{"formula": "LiH2F3", "sg": "Pnma", "xc": "r2SCAN+rVV10", "pressure coefficient of the band gap dE_g/dP [meV/GPa]": 104, "calculated band gap volume deformation potential [eV]": -3.79, "calculated volume deformation potential of the minimum direct band gap [eV]": -3.77, "bulk modulus [GPa]": 36.6}
{"formula": "Ti2PtN", "sg": "R-3m", "case": "on the lattice of Ti2RhN", "xc": "PET-OMat-S (machine-learned potential)", "softest optical mode frequency at q = 0 (negative if unstable) [1/cm]": 99.79}
{"formula": "YMnCoGe2", "sg": "I-4m2", "xc": "DFT (r2SCAN)", "electric field gradient (EFG) V_zz at cobalt nuclei [×10²¹ V/m²]": -2.93, "quadrupole asymmetry parameter for cobalt": 0.00, "magnitude of the Co quadrupole coupling constant [MHz]": 29.7, "highest nuclear quadrupole resonance frequency of cobalt [MHz]": 6.37, "electric field gradient (EFG) V_zz at germanium nuclei [×10²¹ V/m²]": 7.59, "quadrupole asymmetry parameter for germanium": 0.72}
{"formula": "TiV4W3", "sg": "P4/mmm", "xc": "DFT (r2SCAN)", "modulus of the Ti atomic spin moment with SO coupling [μ_B]": 0.54, "modulus of the V atomic spin moment with SO coupling [μ_B]": 0.43, "total m_s (with SOC) [μB per formula unit]": 2.26}
{"formula": "Ni3Pt4Zn", "sg": "I4/mmm", "xc": "DFT (r2SCAN)", "Pt magnetic moment [μ_B]": 0.29}
{"formula": "cubic MgAu(100)/fcc Cu(100), lattice match 3", "xc": "r2SCAN+rVV10", "ideal work of separation [J m⁻²]": 2.63, "shortest interfacial contact distance [Å]": 2.44, "V_CPD [eV]": 0.0966}
{"formula": "stannite copper zinc germanium selenide", "sg": "I-42m", "case": "selenium-site fluorine (F_Se), under the most favorable growth conditions for the defect", "xc": "r2SCAN with HSE06 band edges", "defect formation energy at mid-gap [eV]": 1.55}
{"formula": "MoN (molybdenum mononitride)", "sg": "P63/mmc", "case": "(10-10) face, outermost layer N, subsurface 2 Mo", "xc": "DFT (r2SCAN)", "E_vac − E_F [eV]": 4.8, "experiment": "MoN (phase not stated): work function = 5.33 eV (capacitor top electrode material)"}
{"formula": "Co(PF6)2", "sg": "P-1", "xc": "r2SCAN+U+rVV10", "ratio of bulk modulus to shear modulus": 1.56, "longitudinal wave speed c_L [km s⁻¹]": 3.94, "shear wave velocity [km s⁻¹]": 2.31, "average elastic wave velocity v_m [km s⁻¹]": 2.57, "characteristic Debye temperature Θ [K]": 344, "minimum lattice thermal conductivity κ_min [W/mK]": 0.97}
{"formula": "Ca3Co4As4", "sg": "I-43m", "xc": "DFT (r2SCAN)", "Ca 3d contribution to N(E_F) in states per eV per Ca atom": 0.12, "Co 3d contribution to N(E_F) in states per eV per Co atom": 0.55, "As 4s contribution to N(E_F) in states per eV per As atom": 0.023, "As 4p contribution to N(E_F) in states per eV per As atom": 0.23}
{"formula": "LiZrMn2Se6", "sg": "P-3m1", "xc": "MVS", "DOS within ~0.4 eV of E_F [states/eV per atom]": 0.315, "near-E_F spin polarization [%]": 93.93, "largest local spin magnetic moment μ_spin [μ_B]": 3.915}
{"formula": "α-quartz silica", "sg": "P3221", "case": "silicon-site hafnium adjacent to oxygen-site nitrogen (Hf_Si–N_O)", "xc": "hybrid DFT (HSE06)", "E(2+/+) - E_VBM [eV]": 1.40, "E_CBM - E(2+/+) [eV]": 6.38, "E(+/0) - E_VBM [eV]": 1.74, "E_CBM - E(+/0) [eV]": 6.04, "E(0/-) - E_VBM [eV]": 3.71, "E_CBM - E(0/-) [eV]": 4.07}
{"formula": "inverse spinel CuFe2O4", "sg": "Imma", "case": "at 600 K", "xc": "r2SCAN+U", "lattice thermal conductivity along the a axis within a single 100 nm grain [W/mK]": 5.6, "κ_L ∥ b (within one 100 nm grain) [W/mK]": 6.3, "lattice contribution to the thermal conductivity along c within one grain of size 100 nm [W/mK]": 3.3}
{"formula": "Pd2Si/SiGe(110)", "xc": "DFT (r2SCAN)", "interfacial energy σ [J m⁻²]": 1.00}
{"formula": "NiAuZn3", "sg": "P21/m", "xc": "DFT (r2SCAN)", "ε_1 at 633 nm": -6.4, "absorptive part ε_2 of the complex permittivity for 633 nm light": 18}
{"formula": "(132)-oriented Cd4BeS5 surface", "sg": "I-4", "case": "outermost layer S, subsurface Cd4BeS3, from the bulk band edges", "xc": "DFT (r2SCAN)", "surface ionization potential [eV]": 6.4}
{"formula": "Ni2CuIn", "sg": "I4/mmm", "xc": "DFT (r2SCAN)", "electronic density of states at the Fermi level N(E_F) [per eV per atom]": 0.33}
{"formula": "Ca3MoO6", "sg": "P21/c", "xc": "r2SCANh", "E_form [eV per atom]": -2.9}
{"formula": "Ca2OsO6", "sg": "P-3", "case": "lattice fixed to that of Sr2OsO6", "xc": "DFT (r2SCAN)", "remark": "without LO-TO splitting", "highest phonon wavenumber at q = 0 (without LO–TO splitting) [1/cm]": 798}
{"formula": "VI2·2H2O", "sg": "P-1", "xc": "r2SCAN+U+rVV10", "O–H nearest-neighbor distance [Å]": 0.97, "V–O nearest-neighbor distance [Å]": 2.13, "H–I nearest-neighbor distance [Å]": 2.59}
{"formula": "BN/GaSe heterobilayer", "xc": "r2SCAN+rVV10", "interlayer binding energy [meV Å⁻²]": 14.3, "interlayer distance [Å]": 3.57, "interface dipole energy [eV]": -0.119}
{"formula": "Y3RhPt2Ga2Sn", "sg": "Amm2", "xc": "DFT (r2SCAN)", "plasma frequency [eV]": 3.70, "RMS Fermi velocity [×10⁵ m/s]": 3.92, "λ × ρ_0 [×10⁻¹⁶ Ω m²]": 16.1, "lowest plasma frequency ω_p [eV]": 3.00, "ω_p,max [eV]": 4.72, "ρ_0λ along the best axis [×10⁻¹⁶ Ω m²]": 9.91}
{"formula": "sanmartinite (zinc tungstate)", "case": "-2.4% uniaxial deformation along [001]", "xc": "DFT (PBEsol)", "ΔE vs. the undeformed cell [meV per atom]": 4.042, "applied uniaxial stress (σ > 0 for tension) [GPa]": -4.897}
{"formula": "MgWIr2", "sg": "P4/mmm", "xc": "DFT (r2SCAN)", "bulk modulus [GPa]": 210}
{"formula": "SrIrGa4", "sg": "Pmma", "xc": "DFT (r2SCAN)", "avg. Im ε_inter for λ from 800 to 2500 nm": 16}
{"formula": "LuScO3 (lutetium scandate)", "sg": "P63cm", "xc": "DFT (r2SCAN)", "remark": "signs depend on the cell's orientation", "linear electro-optic coefficient r33 [pm/V]": -1.96, "linear electro-optic coefficient r13 [pm/V]": 0.61, "linear electro-optic coefficient r51 [pm/V]": 0.57}
{"formula": "trigonal Er2O2Se(0001)/tetragonal CuGaSe2(101) junction", "xc": "r2SCAN+rVV10 with HSE06 band edges", "remark": "4f levels left out", "VBO (Er2O2Se − CuGaSe2) [eV]": -0.310, "CBO (Er2O2Se − CuGaSe2) [eV]": 1.30}
{"formula": "H in an interstitial site at the interface between ScSi(010) and the Si(001) substrate", "case": "impurity sheet density 1.69×10¹⁴ cm⁻²", "xc": "hybrid DFT (HSE06)", "remark": "the Fermi level reaches a band edge; an idealized interface; the same calculation in r2SCAN failed its lab check", "change in n-type Schottky barrier height (doped − undoped) [eV]": 0.00}
{"formula": "cubic diamond (carbon)", "case": "sodium at an interstitial site (Na_i)", "xc": "DD-RSH-CAM", "remark": "further charges may be stable", "E(+/0) - E_VBM [eV]": 4.08, "E_CBM - E(+/0) [eV]": 1.50}
{"formula": "BaCu3Al2", "sg": "Cmcm", "xc": "DFT (r2SCAN)", "mean Ba Bader volume [Å3]": 26.6, "mean Cu Bader volume [Å3]": 21.4, "mean Al Bader volume [Å3]": 10.8}
{"formula": "Cu2(PO4)F", "sg": "C2/c", "case": "(10-1) surface, ending in O over O and Cu", "xc": "DFT (r2SCAN)", "magnetization integrated within the sphere around each topmost Cu atom [μ_B]": 0.64}
{"formula": "AlSbO3", "sg": "R-3", "xc": "HSE06+D3", "average volume per atom [Å3/atom]": 13}